Computed values

Within r2SCAN, the (10-11) face of La2Pd3AuSn2 (P3m1) (outermost layer a half-occupied layer of Sn, subsurface La) is found to have a work function Φ of 3.15 eV.
B2 AuZn (Pm-3m) was studied in r2SCAN, where its 5d orbital population per Au atom (occupied states) equals 9.8, its Au 5d-band center vs. EF (occupied states) equals -5.15 eV, its 3d orbital population per Zn atom (occupied states) equals 10 and its Zn 3d-band center vs. EF (occupied states) equals -7.94 eV.
Within r2SCAN+rVV10 shifted to the HSE06 gap, CsRbAuCl (R3m) is found to have a n(0) of 1.87, a high-frequency dielectric constant ε∞ of 3.49, a refractive index n (λ = 589 nm) of 1.96, a static electronic birefringence of 0.017, a birefringence at 589 nm of 0.040 and an Abbe number Vd of 11.
N-type conduction in SrY2S4 (Cmcm) was studied in HSE06 with spin–orbit coupling, where its absolute Seebeck coefficient S(T = 600 K) at doping level N = 1e+18 cm⁻³ equals -525 μV K⁻¹, its absolute Seebeck coefficient S(T = 600 K) at doping level N = 1e+19 cm⁻³ equals -329 μV K⁻¹, its absolute Seebeck coefficient S(T = 600 K) at doping level N = 1e+20 cm⁻³ equals -149 μV K⁻¹ and its absolute Seebeck coefficient S(T = 600 K) at doping level N = 1e+21 cm⁻³ equals -37 μV K⁻¹.
KBiPdCl6 (P312) was studied in r2SCAN+rVV10, where its total magnetic moment per atom equals 0.00 μB/atom.
Within r2SCAN+rVV10 with HSE06 band edges, a vacancy on the silver sublattice in AgHg2AlTe4 (I-42m) is found to have an E(-/0) - E_VBM of 0.02 eV and an E_CBM - E(-/0) of 0.95 eV.
Ni9Ge2Sb (P4/mmm) was studied in r2SCAN, where its R(450 nm) equals 55 %, its R(550 nm) equals 65 %, its R(633 nm) equals 70 % and its R(650 nm) equals 70 %.
Within HSE06, MgScCu2 (Fm-3m) (-1% biaxial strain in the (111) plane) is found to have a DOS within ~0.2 eV of EF of 0.556 states/eV per atom, a ⟨vF⟩ of 6.040 10⁵ m/s, an E_strain of 1.785 meV atom⁻¹ and an average in-plane normal stress (+ tensile, − compressive) of -1.718 GPa.
Within r2SCAN with spin–orbit coupling, valence-band holes in ZnGa2SiAs4 (I-42m) is found to have an absolute Seebeck coefficient S(T = 900 K) at doping level N = 1e+18 cm⁻³ of 637 μV K⁻¹, an absolute Seebeck coefficient S(T = 900 K) at doping level N = 1e+19 cm⁻³ of 442 μV K⁻¹, an absolute Seebeck coefficient S(T = 900 K) at doping level N = 1e+20 cm⁻³ of 256 μV K⁻¹ and an absolute Seebeck coefficient S(T = 900 K) at doping level N = 1e+21 cm⁻³ of 112 μV K⁻¹.
Within HSE06, W3Ta8Mo (Immm) is found to have a lowest zone-center optical phonon frequency (negative if imaginary) of 99.93 cm-1.
Within r2SCAN, Sc2Se3 (C2/m) (temp. 600 K) is found to have a median mean free path Λ of thermal energy carriers of 17 nm, a median vg (heat carriers) of 2.4 km/s and a median relaxation time of heat-carrying phonons of 6.6 ps.
Sr3Ga4Al7 (C2/m) was studied in r2SCAN, where its nearest-neighbour Ga–Al distance equals 2.61 Å and its nearest-neighbour Sr–Ga distance equals 3.19 Å.